Computed values

Calculations on NpU3Na4N8 (space group R-3m) with r2SCAN yield a B/G ratio of 1.96, a longitudinal sound velocity of 4.54 km/s, a shear wave velocity of 2.50 km/s, an average acoustic velocity of 2.79 km/s, a Debye temperature (ΘD) of 337 K and a minimum phonon thermal conductivity of 0.87 W/(m K).
With r2SCAN+rVV10, we obtain for Bi2FeLa4 (space group I4/mmm) (remark: metallic, and in good metals electrons carry most of the heat) a B/G ratio of 1.89, a longitudinal sound velocity of 3.45 km/s, a shear wave velocity of 1.92 km/s, an average acoustic velocity of 2.14 km/s, a Debye temperature (ΘD) of 202 K and a minimum phonon thermal conductivity of 0.41 W/(m K).
With r2SCAN, we obtain for ZnCu6O8 (space group Fm-3m) (remark: metallic, and in good metals electrons carry most of the heat) a B/G ratio of 4.29, a longitudinal sound velocity of 6.18 km/s, a shear wave velocity of 2.61 km/s, an average acoustic velocity of 2.95 km/s, a Debye temperature (ΘD) of 381 K and a minimum phonon thermal conductivity of 1.2 W/(m K).
Calculations on Rh5Nb4Mg (space group P4/mmm) with r2SCAN (remark: metallic, and in good metals electrons carry most of the heat) yield a B/G ratio of 2.71, a longitudinal sound velocity of 5.53 km/s, a shear wave velocity of 2.75 km/s, an average acoustic velocity of 3.09 km/s, a Debye temperature (ΘD) of 369 K and a minimum phonon thermal conductivity of 0.99 W/(m K).
With r2SCAN, we obtain for AgCaF4 (space group I41/a) a B/G ratio of 2.65, a longitudinal sound velocity of 4.70 km/s, a shear wave velocity of 2.35 km/s, an average acoustic velocity of 2.64 km/s, a Debye temperature (ΘD) of 329 K and a minimum phonon thermal conductivity of 0.92 W/(m K).
Calculations on Eu2CdAs2 (space group Cmc21) with r2SCAN+rVV10 yield a B/G ratio of 1.70, a longitudinal sound velocity of 3.44 km/s, a shear wave velocity of 1.98 km/s, an average acoustic velocity of 2.20 km/s, a Debye temperature (ΘD) of 219 K and a minimum phonon thermal conductivity of 0.46 W/(m K).
With r2SCAN, we obtain for Sn4IrCo (space group P4/mmm) (remark: metallic, and in good metals electrons carry most of the heat) a B/G ratio of 2.86, a longitudinal sound velocity of 4.18 km/s, a shear wave velocity of 2.04 km/s, an average acoustic velocity of 2.30 km/s, a Debye temperature (ΘD) of 250 K and a minimum phonon thermal conductivity of 0.62 W/(m K).
Calculations on CoCeSi (space group P4/nmm) with r2SCAN (remark: metallic, and in good metals electrons carry most of the heat) yield a B/G ratio of 1.78, a longitudinal sound velocity of 4.33 km/s, a shear wave velocity of 2.45 km/s, an average acoustic velocity of 2.73 km/s, a Debye temperature (ΘD) of 307 K and a minimum phonon thermal conductivity of 0.73 W/(m K).